First-principles data

## YPtSb (110)/InGaSb2 (100) [zincblende (110)]
r²SCAN+rVV10 results
work of interfacial separation: 1.63 J/m²
d_min (film–substrate): 2.77 Å

## CaEu2Zn (P4/mmm)
r2SCAN results
enthalpy of formation: -0.2 eV/atom